Calculations on yttrium scandate (YScO3) (space group P6_3/mmc) with LAK yield a volume of the unit cell (10 atoms) of 139.1 Å³.
With SevenNet-l3i5 (machine-learned potential), we obtain for Sc2S (space group P-3m1) a volume of the unit cell of 62.86 Å³ and a number of atoms in the cell of 3.
Calculations on Cd4HgS5 (space group I-4) with r2SCAN+rVV10 yield a volume of the unit cell of 502.8 Å³, a number of formula units Z of 2 and a volume per atom of 25.14 Å³.
Calculations on Nb2TaC3 (space group I4/mmm) with PET-OMAD-S (machine-learned potential) yield a volume of the unit cell (12 atoms) of 132.0 Å³ and a volume per atom of 11.00 Å³.
Calculations on CaCo2AlSi2 (space group Cmcm) with r²SCAN yield a volume of the unit cell of 355.0 Å³ and a number of atoms in the cell of 24.
With HSEsol, we obtain for PdK2S2 (space group Immm) a volume of the unit cell of 234.3 Å³ and a number of atoms in the cell of 10.
Calculations on SrLa2O2F4 (space group I4/mmm) with PBEsol yield a volume of the unit cell of 261.2 Å³, a number of formula units Z of 2 and a volume per atom of 14.51 Å³.
With r²SCAN, we obtain for Al4YC3N (space group C2/m) a volume of the unit cell (Z = 4) of 434.9 Å³.
Calculations on Zn3CaO4 (space group Pmn2_1) with r²SCAN yield a volume of the unit cell (Z = 2) of 207.7 Å³.
Calculations on Cu4LiNa3S4 (space group C2/m) with PET-OMat-S+D3(BJ) (machine-learned potential) yield a volume of the unit cell (24 atoms) of 383.1 Å³ and a volume per atom of 15.96 Å³.
With r2SCAN0, we obtain for Ca7LiTe8F48 (space group R3m) a volume of the unit cell (hexagonal axes, Z = 3) of 3514 Å³.
With LDA, we obtain for CaAuAg (space group Imm2) a volume of the unit cell of 254.6 Å³, a number of atoms in the cell of 12 and a volume per atom of 21.22 Å³.
With r2SCANh, we obtain for Hf7Sn(CN2)16 (space group C2) a volume of the unit cell (112 atoms) of 1792 Å³.
With LDA, we obtain for strontium trisulfide (SrS3) (space group Aea2) a volume of the unit cell (16 atoms) of 368.3 Å³.
With Stillinger-Weber (force field), we obtain for Cd5STe4 (space group R3m) a volume of the unit cell (hexagonal axes, 30 atoms) of 959.9 Å³.
With r2SCAN+rVV10, we obtain for CsMg2BiTe (space group I4mm) a volume of the unit cell of 353.2 Å³ and a number of atoms in the cell of 10.
With r²SCAN, we obtain for CoMn2Mo (space group Fm-3m) a volume of the unit cell (Z = 4) of 204.0 Å³.
With PBEsol, we obtain for Pt3Pd3Fe2 (space group Fmmm) (remark: not the ground state) a volume of the unit cell of 452.6 Å³ and a number of atoms in the cell of 32.
Calculations on Al31ZnIr32 (space group R3m) with r²SCAN yield a volume of the unit cell (hexagonal axes) of 2586 Å³ and a number of atoms in the cell of 192.
Calculations on PbFCl-type BaFCl with PBE yield a volume of the unit cell (6 atoms) of 143.4 Å³.
With PET-OMat-S (machine-learned potential), we obtain for Zn4S3Se (space group Pmm2) a volume of the unit cell of 168.1 Å³ and a number of atoms in the cell of 8.
Calculations on CdPb3Se2Te2 (space group R3m) with PBEsol yield a volume of the unit cell (hexagonal axes) of 700.2 Å³ and a number of atoms in the cell of 24.
With r²SCAN, we obtain for Be2SnSiPAs3 (space group P1) a volume of the unit cell of 159.7 Å³ and a number of formula units Z of 1.
With r²SCAN, we obtain for InPd5Si (space group P4/mmm) a volume of the unit cell (7 atoms) of 109.5 Å³.
Calculations on Cs2CuIrI6 (space group Fm-3m) with MACE-MPA-0 (machine-learned potential) yield a volume of the unit cell of 1480 Å³ and a number of atoms in the cell of 40.
Calculations on SbBP2 (space group P3m1) with HSEsol yield a volume of the unit cell of 148.0 Å³ and a number of atoms in the cell of 8.
Calculations on La4AsSe7 (space group P-4m2) with HSE06 yield a volume of the unit cell (12 atoms) of 305.4 Å³ and a volume per atom of 25.45 Å³.
Calculations on SnGa3Ba2 (space group Pmm2) with N12 yield a volume of the unit cell of 176.3 Å³ and a number of formula units Z of 1.
Calculations on Au2CuSn3 (space group R-3c) with SevenNet-l3i5 (machine-learned potential) yield a volume of the unit cell (hexagonal axes, 36 atoms) of 807.4 Å³ and a volume per atom of 22.43 Å³.
Calculations on FeAl2Ge (space group Cmcm) with r²SCAN yield a volume of the unit cell (16 atoms) of 222.1 Å³.
Calculations on aluminum nitride (AlN) (space group F-43m) with PET-OMat-S (machine-learned potential) yield a volume of the unit cell (8 atoms) of 85.31 Å³.
With SCAN, we obtain for fluorite-type iron disilicide a volume of the unit cell of 152.6 Å³, a number of formula units Z of 4 and a volume per atom of 12.72 Å³.